Calculated properties

We ran DFT (PBEsol) on BaGa3Sn2 (P-3m1) and found that its unit cell volume (Z = 1) is 149.2 Å³ and its volume per atom is 24.86 Å³.
When GeAs (I4mm) is calculated with r2SCAN+rVV10, the unit cell volume is 80.36 Å³, the number of formula units Z is 2 and the volume per atom is 20.09 Å³.
When CsMnAs (P4/nmm, #129) is calculated with DFT (PBE), the unit cell volume is 226.4 Å³ and the number of formula units Z is 2.
When AuBr (aurous bromide) (Fm-3m, #225) is calculated with r2SCAN meta-GGA, the unit cell volume is 190.1 Å³ and the number of formula units Z is 4.
When Li<sub>3</sub>SbO<sub>4</sub> (lithium orthoantimonate) (P2/c, #13) is calculated with r2SCAN meta-GGA, the unit cell volume is 150.7 Å³, the number of formula units Z is 2 and the volume per atom is 9.420 Å³.
When Li<sub>2</sub>BeSi (F-43m, #216) is calculated with DFT (PBEsol), the unit cell volume (Z = 4) is 185.2 Å³ and the volume per atom is 11.58 Å³.
We ran DFT (PBEsol) on NiTi<sub>2</sub> (Fm-3m, #225) and found that its unit cell volume is 191.9 Å³ and its number of atoms in the cell is 12.
We ran PET-MAD-S 1.6 (machine-learned potential) on TiNbGe<sub>2</sub>As<sub>2</sub> (P4mm, #99) and found that its unit cell volume (6 atoms) is 101.3 Å³.
When Rb2Li2TeSe (Imma) is calculated with mBEEF, the unit cell volume is 711.7 Å³ and the number of formula units Z is 4.
When CaPdCu<sub>4</sub> (F-43m, #216) is calculated with DFT-LDA, the unit cell volume (Z = 4) is 327.5 Å³.
We ran r2SCAN+rVV10 on Ti<sub>2</sub>SnGeO<sub>6</sub> (R3, #146) and found that its unit cell volume (hexagonal axes) is 433.2 Å³ and its number of formula units Z is 3.
We ran r2SCAN meta-GGA on Ti2HfO5 (Cm) and found that its unit cell volume is 376.2 Å³ and its number of atoms in the cell is 32.
We ran DFT (PBE) on Al<sub>2</sub>CS (R3m, #160) and found that its unit cell volume (hexagonal axes) is 189.0 Å³ and its number of formula units Z is 3.
When HgMoSe<sub>2</sub> (P-6m2, #187) is calculated with r2SCAN+rVV10, the unit cell volume (Z = 1) is 88.92 Å³.
When In<sub>3</sub>Al<sub>2</sub>As<sub>5</sub> (R3m, #160) is calculated with r2SCAN meta-GGA, the unit cell volume (hexagonal axes) is 784.9 Å³ and the number of formula units Z is 3.
When BaCaSi (P-62m) is calculated with r2SCAN meta-GGA, the unit cell volume is 298.6 Å³ and the number of atoms in the cell is 9.
We ran r2SCAN meta-GGA on NbWMo<sub>4</sub> (Cmm2, #35) and found that its unit cell volume is 192.3 Å³ and its number of formula units Z is 2.
When Al2Ge2O7 (C2/c) is calculated with DFT (PBEsol), the unit cell volume is 507.9 Å³, the number of formula units Z is 4 and the volume per atom is 11.54 Å³.
We ran r2SCAN meta-GGA on CaCu<sub>2</sub>As<sub>2</sub> (P4/nmm, #129) and found that its unit cell volume is 176.4 Å³ and its number of atoms in the cell is 10.
We ran DFT (PBEsol) on Pb5SSe4 (I4/mmm) and found that its unit cell volume is 557.4 Å³ and its number of formula units Z is 2.
When CaCuGa (Pnma, #62) is calculated with r2SCAN meta-GGA, the unit cell volume (Z = 4) is 231.8 Å³.
When Ga<sub>3</sub>PSb<sub>2</sub> (Imm2, #44) is calculated with r2SCAN meta-GGA, the unit cell volume (Z = 2) is 308.0 Å³ and the volume per atom is 25.67 Å³.
When vesignieite (BaH<sub>2</sub>Cu<sub>3</sub>V<sub>2</sub>O<sub>10</sub>) (C2/m, #12) is calculated with PET-MAD-S 1.6 (machine-learned potential), the unit cell volume (Z = 2) is 419.8 Å³.
When BaMg(SO<sub>4</sub>)<sub>2</sub> (R-3, #148) is calculated with r2SCAN meta-GGA, the unit cell volume (hexagonal axes, 36 atoms) is 457.2 Å³.